Simulation summary

[DFT (r2SCAN)] La3PdSi3 [C2/m]: bulk modulus = 74 GPa
[PBE0] zincite (OZn), sodium–lithium defect pair (Na(Zn)–Li(Zn)) (remark: Li_Zn probably holds its hole too weakly here; a level of Na_Zn may be missing): binding energy (positive if they attract) (Li_Zn(-1) + Na_Zn(-1) → Li_Zn–Na_Zn(-2)) = -0.53 eV
[DFT (r2SCAN)] AlBIr2La [Cmcm], 193Ir Mössbauer effect: isomer shift against Ir metal (Ir) = 0.80 mm/s
[r2SCAN+rVV10] Cl6LiTbTl2 [P21/c]: volume = 26.2 Å³ per atom
[DFT (r2SCAN)] Ta2Pt9Cu [P4/mmm]: volume = 15.2 Å³ per atom
[r2SCAN with spin–orbit coupling] Ac2LiO6Sb [C2/m]: valence spin splitting = 0.00 meV, valence spin splitting coefficient α = 0.00 eV Å, conduction spin splitting = 0.00 meV, conduction spin splitting coefficient α = 0.00 eV Å
[DFT (r2SCAN)] CaNi4B [P6/mmm]: electrons per atom (filled shells, Ni 3d) = 8.9, band centre from the Fermi level (filled shells, Ni 3d) = -1.83 eV, electrons per atom (filled shells, B 2p) = 2.8, band centre from the Fermi level (filled shells, B 2p) = -4.28 eV
[r2SCAN+rVV10] C18H17NO4 [P-1]: formation energy = -0.22 eV per atom
[hybrid DFT (HSE06)] BaO5PdTb2 [P4/mbm]: electronic permittivity = 4.69, refractive index = 2.17, birefringence = 0.102, reflectance below the gap = 0.136, electronic polarisability = 16.5 Å³ per formula unit
[DFT (r2SCAN)] MoSi8VW2 [Cmmm]: calculated band gap = 0.00 eV
[DFT (r2SCAN)] Cu2La3Ni4 [C2/m]: shear modulus = 22.6 GPa, Young's modulus = 62.3 GPa, Poisson ratio = 0.38, density = 7.71 g/cm³, hydrostatic bulk modulus = 86.0 GPa, universal anisotropy index = 1.2
[DFT (r2SCAN)] Mg2MnPt9 [P4/mmm]: calculated band gap with spin-orbit coupling = 0.00 eV
[DFT (r2SCAN)] F5GaSr [I4/m]: volume = 13.6 Å³ per atom
[DFT (PBEsol)] AlInN4Sc2 [R3m]: formation energy = -1.25 eV per atom
[DFT (r2SCAN)] OTi [P-62m]: plasma energy (a) = 1.9 eV, plasma energy (c) = 1.9 eV
[HSE06+D3] Bi2Cl2STe [P3m1]: lowest optical phonon at the zone centre (negative if imaginary) = 14.96 cm⁻¹
[r2SCAN+rVV10] C14H15ClN4O [P-1]: mean Bader charge (C) = 0.36 e, mean Bader charge (H) = 0.11 e, mean Bader charge (O) = -1.20 e, mean Bader charge (N) = -1.29 e, mean Bader charge (Cl) = -0.21 e
[HSE06 with spin–orbit coupling] CdAlAsSe [R3m], electrons: highest power factor over relaxation time (with a coefficient of at least 100 microvolt per K, 900 K) = 7.0 ×10¹⁰ W/(m K² s)
[hybrid DFT (HSE06)] Ge3Y [Cmcm], (100)-oriented surface, thickness t = 8.0 Å: calculated band gap = 0.00 eV
[DFT (r2SCAN)] AsBrHg3S4 [P63mc]: mean Bader basin volume (Hg) = 23.9 Å³, mean Bader basin volume (As) = 23.8 Å³, mean Bader basin volume (S) = 26.2 Å³, mean Bader basin volume (Br) = 34.7 Å³
[DFT (r2SCAN)] NaCa2OsO6 [P21/c]: states at the Fermi level = 0.16 per eV per atom
[DFT (r2SCAN)] AuCTh3 [Cmcm]: reflectance (450 nm) = 56 %, reflectance (550 nm) = 59 %, reflectance (633 nm) = 65 %, reflectance (650 nm) = 66 %
[r2SCAN+U] Al2Cr2Cu5FeO10 [C2/m]: volume = 10.6 Å³ per atom
[DFT (r2SCAN)] SrPd7Bi2P2 [C2/m]: mean Bader charge (Sr) = 1.46 e, mean Bader charge (Pd) = -0.28 e, mean Bader charge (Bi) = 0.49 e, mean Bader charge (P) = -0.23 e
[DFT (PBEsol)] Fe2Sn [P63/mmc]: formation energy = 0.18 eV per atom
[hybrid DFT (HSE06)] Cs3F7Y [Cm]: calculated least direct gap = 3.00 eV
[DFT (r2SCAN)] SrCaPd2Sn4 [Amm2], (100) surface, ending in half a plane of Sn over CaPd and, on the other side, ending in half a plane of Sn over Sn and SrPd: mean surface energy = 0.78 J/m², mean tensile surface stress averaged over directions = 1.0 N/m
[DFT (r2SCAN)] InNi3Te2 [I4/mmm]: resistivity times mean free path along worst axis = 32.9 ×10⁻¹⁶ Ω m², spin polarisation of current = 31 %
[r2SCAN shifted to the HSE06 gap] La2NaO6Ta [P21/c]: refractive index at long wavelengths = 2.00, electronic permittivity = 3.98, refractive index at 589 nm = 2.03, birefringence at long wavelengths = 0.046, birefringence at 589 nm = 0.049, Abbe number = 40
[HSE06 with spin–orbit coupling] AgZnPS4 [I-4], holes: highest power factor over relaxation time (300 K) = 13 ×10¹⁰ W/(m K² s), highest power factor over relaxation time (600 K) = 34 ×10¹⁰ W/(m K² s), highest power factor over relaxation time (900 K) = 46 ×10¹⁰ W/(m K² s)
[DFT (r2SCAN)] BaIrO3 [C2/c]: density = 9.15 g/cm³ [measured: density = 9.17 g/cm³ (6H, crystallographic density)]
[DFT (r2SCAN)] CO3S3Sc8 [R-3m]: interband ε2 (3 eV) = 4.2, interband ε2 (5 eV) = 5.5